DFT results

Compound & Space group & Theory & Result \\
\hline
Er$_{2}$Rh$_{3}$Si & R-3m, rhombohedral & DFT (r2SCAN) & unit cell volume (hexagonal axes) 302.6 Å³; number of formula units Z 3 \\
wurtzite boron monophosphide & - & optB88-vdW & unit cell volume 47.30 Å³; number of formula units Z 2 \\
Na5LiS6 & Amm2 & DFT (LDA) & unit cell volume 486.7 Å³; number of formula units Z 2 \\
Au5Cu & P4/mmm & DFT (r2SCAN) & unit cell volume (6 atoms) 99.21 Å³; volume per atom 16.53 Å³ \\
IKO$_{6}$Pt & P312, trigonal & DFT (r2SCAN) & unit cell volume 140.0 Å³; number of atoms in the cell 9 \\
CaNi$_{4}$Sn$_{2}$ & I4/mcm, tetragonal & r2SCAN+rVV10 & unit cell volume 450.0 Å³; number of atoms in the cell 28 \\
Ga$_{2}$N & R-3m, rhombohedral & r2SCAN+SOC & unit cell volume (hexagonal axes) 224.0 Å³; number of atoms in the cell 18 \\
AgCuIn$_{2}$ & P-6m2, hexagonal & MACE-MPA-0 (machine-learned potential) & unit cell volume 79.90 Å³; number of atoms in the cell 4 \\